DFT results

We ran r²SCAN+rVV10 on wurtzite CdSe (P63mc) and found that its flatness of the Wulff construction is 1 and its weighted surface energy γ̄ (Wulff shape) is 0.51 J/m².